First-principles data

[HSE06 with spin-orbit coupling where it matters, averaged at 300 K, over all directions] BeAg2GeSe4 in I-4: mean hole mass in HSE06 = 0.59 mₑ
[HSE06 with spin-orbit coupling where it matters, averaged at 300 K, over all directions] BaCd2P2 in P-3m1: mean hole mass in HSE06 = 0.45 mₑ
[HSE06 with spin-orbit coupling where it matters, averaged at 300 K, over all directions] AlGeTe3 in R-3, carriers: holes: mean hole mass in HSE06 = 0.31 mₑ